Calculated properties

Formula & Symmetry & System & Functional & Transverse speed of sound in a polycrystal [km/s] & Elastic Debye temperature [K] \\
\hline
Cs$_{2}$CdSeS & Ima2 & - & MACE-MPA-0 (machine-learned potential) & 1.252 & 124.5 \\
Sc$_{2}$CoRh$_{3}$Sn$_{2}$ & Fmmm & - & r2SCAN & 2.640 & 349.0 \\
Sr$_{3}$WO$_{6}$ & C2/m & - & PBEsol & 2.434 & 333.2 \\
Pd4TeS & P-6m2 & 1 + 1 superlattice & PBEsol & 1.533 & 200.6 \\
RaO & F-43m & - & PBEsol & 1.096 & 122.4 \\
NiPd$_{3}$Au$_{3}$Al & C2/c & - & PET-OMat-S (machine-learned potential) & 1.663 & 224.2 \\
TaNb$_{3}$W$_{8}$ & Cm & - & PET-OMAD-S (machine-learned potential) & 2.357 & 310.6 \\
ZrCo$_{2}$As$_{2}$ & I4/mmm & - & PBEsol & 2.506 & 346.7 \\
Ga$_{5}$AsSb$_{4}$ & I$\bar{4}$m2 & - & r2SCAN & 2.558 & 279.6 \\
Na$_{2}$AcLuS$_{4}$ & P2/m & - & PBEsol & 2.307 & 264.3 \\
Cd$_{6}$SeS$_{3}$Te$_{2}$ & C2 & - & SevenNet-l3i5+D3(BJ) (machine-learned potential) & 1.518 & 166.8 \\
tetragonal Ag$_{4}$K$_{3}$RbSe$_{4}$ & I4mm & - & PET-MAD-S 1.6 (machine-learned potential) & 1.688 & 187.4 \\
TaWNi & Ima2 & - & HISS & 3.084 & 419.0 \\
GaPSSe$_{3}$ & P1 & - & AM05 & 1.873 & 210.4 \\
TaVAl$_{6}$ & Amm2 & - & PET-OMAD-S (machine-learned potential) & 4.063 & 541.8 \\
CuAgAl$_{2}$Se$_{2}$Te$_{2}$ & P1 & - & PET-OMAD-S (machine-learned potential) & 1.986 & 225.8 \\